Calculated properties

1. RbLaPdO3 (C2/m): DFT (r2SCAN) field gradient Vzz (Rb) -4.69 ×10²¹ V/m², field gradient's asymmetry (Rb) 0.06, quadrupole coupling size (Rb) 15.1 MHz, highest NQR line (Rb) 7.57 MHz, field gradient Vzz (La) 5.87 ×10²¹ V/m², field gradient's asymmetry (La) 0.82
2. MnFeNi₆ (P4/mmm): DFT (r2SCAN) field gradient Vzz (Mn) 0.08 ×10²¹ V/m², field gradient's asymmetry (Mn) 0.00, quadrupole coupling size (Mn) 0.667 MHz, highest NQR line (Mn) 0.200 MHz, field gradient Vzz (Fe) 0.03 ×10²¹ V/m²
3. BaYAgTe3 (P21/m): r²SCAN+rVV10 field gradient Vzz (Ag) 1.64 ×10²¹ V/m², field gradient's asymmetry (Ag) 0.07, field gradient Vzz (Ba) 2.52 ×10²¹ V/m², field gradient's asymmetry (Ba) 0.84, quadrupole coupling size (Ba) 14.4 MHz, highest NQR line (Ba) 8.00 MHz
4. InNb(PO₄)₂(SO₄) (Cc): DFT (r2SCAN) field gradient Vzz (In) 11.3 ×10²¹ V/m², field gradient's asymmetry (In) 0.16, quadrupole coupling size (In) 210 MHz, highest NQR line (In) 35.0 MHz, field gradient Vzz (Nb) -8.00 ×10²¹ V/m², field gradient's asymmetry (Nb) 0.49
5. HfRhIrSn (I4̄m2): DFT (r2SCAN) field gradient Vzz (Sn) 5.75 ×10²¹ V/m², field gradient's asymmetry (Sn) 0.00
6. (HCl)(HI) (Cm): r²SCAN+rVV10 field gradient Vzz (I) 91.8 ×10²¹ V/m², field gradient's asymmetry (I) 0.19, quadrupole coupling size (I) 1528 MHz, highest NQR line (I) 455 MHz, field gradient Vzz (Cl) 28.5 ×10²¹ V/m², field gradient's asymmetry (Cl) 0.14
7. BaCa2Ge4 (Immm): DFT (r2SCAN) field gradient Vzz (Ba) -4.72 ×10²¹ V/m², field gradient's asymmetry (Ba) 0.33, quadrupole coupling size (Ba) 26.9 MHz, highest NQR line (Ba) 13.7 MHz, field gradient Vzz (Ca) -0.22 ×10²¹ V/m², field gradient's asymmetry (Ca) 0.98
8. LiBaTe2 (P4/nmm): r²SCAN+rVV10 field gradient Vzz (Li) 0.03 ×10²¹ V/m², field gradient Vzz (Ba) 0.22 ×10²¹ V/m², field gradient's asymmetry (Ba) 0.00, quadrupole coupling size (Ba) 1.27 MHz, highest NQR line (Ba) 0.633 MHz